{"compound": "Cr5Se8", "space_group": "C2/m", "method": "DFT (r2SCAN)", "density of electronic states at ε_F [per eV per atom]": 0.29}
{"compound": "Co3 Ge1 Ti2", "space_group": "#194", "method": "DFT (r2SCAN)", "ε_2 at 3 eV excluding the intraband (Drude) term": 18, "ε_2 at 5 eV excluding the intraband (Drude) term": 8.3}